First-principles data

Task: estimate the BEEF-vdW result for KLiS in P63/mmc.
Answer: volume of the unit cell (Z = 2) 141.3 Å³

Q: What does EAM (force field) give for TiMo5NiPt in Pmm2, no. 25?
A: The unit cell volume is 126.1 Å³ and the number of atoms in the cell is 8.

Task: estimate the DFT (r2SCAN) result for Fe3Ru3Ag in P3m1, no. 156.
Answer: volume of the unit cell (Z = 1) 94.71 Å³

Task: estimate the DFT (r2SCAN) result for Ta2Nb2C3 in Cm, no. 8.
Answer: unit-cell volume (14 atoms) 173.5 Å³

Q: What does optB88-vdW give for W2Mo2Ru3Pt in Cmm2?
A: The unit cell volume (Z = 2) is 240.9 Å³.

Task: estimate the DFT (PBEsol) result for Li16Ta2P8O in R-3, no. 148.
Answer: volume of the unit cell (hexagonal axes, 81 atoms) 1271 Å³

Q: What does SevenNet-l3i5 (machine-learned potential) give for H2TaNbO6 in R-3?
A: The conventional cell volume (hexagonal axes) is 273.9 Å³ and the number of formula units Z is 3.

Q: What does DFT (PBEsol) give for hexagonal gadolinium oxide?
A: The conventional cell volume is 69.39 Å³ and the number of formula units Z is 1.

Q: What does DFT (PBEsol) give for TiVS3 in P21/m, no. 11?
A: The conventional cell volume is 156.7 Å³ and the number of atoms in the cell is 10.

Task: estimate the DFT (r2SCAN) result for rhombohedral lanthanum aluminate in R-3c, no. 167.
Answer: unit cell volume (hexagonal axes) 327.3 Å³ and number of formula units Z 6

Q: What does r²SCAN+rVV10 give for In4SnSb2Se in I-42m?
A: The unit-cell volume is 538.1 Å³ and the number of atoms in the cell is 16.

Q: What does SevenNet-0 (machine-learned potential) give for Zr3NO in R-3?
A: The cell volume (hexagonal axes) is 438.1 Å³, the number of formula units Z is 6 and the volume per atom is 14.60 Å³.

Task: estimate the DFT (r2SCAN) result for Ti5W3In2 in Pmmm, no. 47.
Answer: unit cell volume 1033 Å³, number of atoms in the cell 60 and volume per atom 17.22 Å³

Q: What does PET-OMAD-S (machine-learned potential) give for spinel In5AgS8?
A: The unit-cell volume (56 atoms) is 1265 Å³ and the volume per atom is 22.59 Å³.

Task: estimate the DFT (r2SCAN) result for CaNbS3 in Pm-3m, no. 221.
Answer: unit cell volume 111.2 Å³ and number of atoms in the cell 5

Task: estimate the DFT (r2SCAN) result for YNi2Au3 in P6/mmm, no. 191.
Answer: volume of the unit cell (Z = 1) 104.8 Å³ and volume per atom 17.46 Å³